Calculated properties

[r2SCAN with HSE06 band edges] rhombohedral Na4CdU3N8 [#166], Mg at the Na position, position 3a, x/a = 0, y/b = 0, z/c = 0 (remark: further charges may be stable): 0–0 transition energy for hole capture starting from charge state 0 = 1.92 eV, relaxation energy E_rel (hole capture, initial charge 0) = 0.39 eV, average phonon energy ⟨ħω⟩ for hole trapping at a defect of charge 0 = 73 meV, lower bound to the Huang-Rhys S factor for hole capture at a centre in charge state 0 = 5.4, classical hole capture barrier (q = 0) = 1.49 eV, emission peak energy for radiative hole capture in charge state 0 = 1.53 eV
[r2SCAN with HSE06 band edges] Sn3O4 [P42/mbc], Cl on O's site, site 8g at 0.33 0.83 0.25: 0–0 transition energy for hole capture starting from charge state -1 = 1.56 eV, classical hole capture barrier (q = -1) = 0.03 eV
[r2SCAN+rVV10 with HSE06 band edges] orthorhombic ordered CdTe0.25Se0.75 [#25], vacant Cd site, position 1a, x/a = 0, y/b = 0, z/c = 0 (remark: further charges may be stable): zero-phonon line (ZPL) for electron capture at q = -1 = 0.50 eV, relaxation energy for electron capture in charge state -1 = 0.19 eV, mean phonon energy ħω for electron capture at q = -1 = 16 meV, lower limit on the Huang–Rhys factor for electron capture by a center of charge -1 = 12.2, classical electron capture barrier ΔE_b (initial charge -1) = 0.13 eV, photoluminescence peak energy for radiative recombination of a conduction-band electron with the defect in charge state -1 = 0.31 eV
[r2SCAN with HSE06 band edges] BiBO3 [P21/c], Si on B's site: 0–0 transition energy for hole capture starting from charge state 0 = 3.26 eV, relaxation energy E_rel (hole capture, initial charge 0) = 1.49 eV, average phonon energy ⟨ħω⟩ for hole trapping at a defect of charge 0 = 48 meV, lower bound to the Huang-Rhys S factor for hole capture at a centre in charge state 0 = 31.1, classical hole capture barrier (q = 0) = 0.53 eV, emission peak energy for radiative hole capture in charge state 0 = 1.77 eV